Computed values

We ran r²SCAN+D3(BJ)-ATM on orthorhombic SrNbO3 and found that its conventional cell volume (20 atoms) is 260.0 Å³.
We ran PET-MAD-S 1.6+D3(BJ) (machine-learned potential) on C1 Ge1 Si2 [I-42d] and found that its conventional cell volume is 235.0 Å³, its number of atoms in the cell is 16 and its volume per atom is 14.69 Å³.
When Co1 Mo1 Si1 [F-43m] is calculated with PET-OMat-S (machine-learned potential), the conventional cell volume (12 atoms) is 170.6 Å³.
We ran MACE-MPA-0+D3(BJ) (machine-learned potential) on Th2Se3S3 [Pm] and found that its conventional cell volume is 211.2 Å³ and its number of atoms in the cell is 8.
When Ba3 Cl2 In2 O5 [I4/mmm] is calculated with r²SCAN+rVV10, the conventional cell volume (Z = 2) is 447.4 Å³.
When Fe3(PO4)2(OH)3 [Pbcn] is calculated with r²SCAN+U, the conventional cell volume is 749.4 Å³ and the number of atoms in the cell is 76.
We ran PBEsol on Ag3 In2 La1 [P6_3/mmc] and found that its conventional cell volume is 262.1 Å³ and its number of formula units Z is 2.
When Ag1 Ba4 P1 Pb1 [I2_12_12_1] is calculated with r²SCAN, the conventional cell volume is 1092 Å³, the number of formula units Z is 4 and the volume per atom is 39.01 Å³.
When Mg4 Mn1 N1 O4 [I4/mmm] is calculated with r²SCAN+rVV10, the conventional cell volume (Z = 2) is 184.8 Å³ and the volume per atom is 9.240 Å³.
When Al1 Ga5 Li2 Mg2 [P4/mmm] is calculated with PBEsol, the conventional cell volume is 168.6 Å³ and the number of formula units Z is 1.
We ran r²SCAN on Cl2 Fr4 O1 [I4/mmm] and found that its conventional cell volume is 615.9 Å³, its number of formula units Z is 2 and its volume per atom is 43.99 Å³.
We ran PBEsol on Ge2 Mg2 Ni1 Zn1 [P-4m2] and found that its conventional cell volume (6 atoms) is 97.56 Å³.